aluminum chloride (AlCl₃) in R3̄c, rhombohedral; GGA-PBEsol; unit cell volume (hexagonal axes): 478.9 Å³; number of atoms in the cell: 24
PdNiCuSb in Pmmm, #47; N12; unit cell volume: 56.70 Å³; number of atoms in the cell: 4
Zr<sub>7</sub>N<sub>8</sub> in P-1, #2; r2SCAN+rVV10; unit cell volume: 188.7 Å³; number of formula units Z: 1
HfZrN2 in P-6m2; GGA-PBEsol; unit cell volume: 47.55 Å³; number of formula units Z: 1; volume per atom: 11.89 Å³
ordered CdSe<sub>0.5</sub>Te<sub>0.5</sub> in R3m, #160; GGA-PBE; unit cell volume (hexagonal axes): 397.3 Å³; number of atoms in the cell: 12
CaPb<sub>3</sub>Ga<sub>4</sub>O<sub>10</sub> in P1, #1; SevenNet-0 (machine-learned potential); unit cell volume: 248.6 Å³; number of atoms in the cell: 18
YSc<sub>2</sub>GaO in P4/mmm, #123; SevenNet-l3i5 (machine-learned potential); unit cell volume: 92.53 Å³; number of formula units Z: 1
Rb<sub>5</sub>(NO<sub>2</sub>)(OH)<sub>4</sub> in P1, #1; HSE06+D3; unit cell volume (Z = 1): 264.3 Å³
Na4Au2PAs in Amm2; HSE; unit cell volume (16 atoms): 357.1 Å³
VWS2Se2 in P3m1; PBE+D3(BJ); unit cell volume: 109.1 Å³; number of formula units Z: 1; volume per atom: 18.18 Å³
r-BS; r2SCAN+D4; unit cell volume (hexagonal axes): 163.5 Å³; number of atoms in the cell: 12
IrCu<sub>2</sub> in C2/m, #12; GGA-PBEsol; unit cell volume: 148.8 Å³; number of atoms in the cell: 12
Ta3Nb3Pt2 in Pmm2; r²SCAN; unit cell volume: 138.0 Å³; number of atoms in the cell: 8; volume per atom: 17.25 Å³
InGa<sub>2</sub>BN<sub>4</sub> in P3m1, #156; GFN1-xTB (tight binding); unit cell volume: 94.99 Å³; number of atoms in the cell: 8
Pd3AsSe in C2/m; r²SCAN; unit cell volume (20 atoms): 358.2 Å³
La<sub>2</sub>SnS in R-3m, #166; r2SCAN+rVV10; unit cell volume (hexagonal axes, Z = 3): 363.4 Å³